First-principles data

At the r²SCAN+rVV10 level, K3TlBi2Se6 [#12] shows a nearest neighbours (Tl–Se) of 2.88 Å, a nearest neighbours (Bi–Se) of 2.95 Å and a nearest neighbours (K–Se) of 3.26 Å.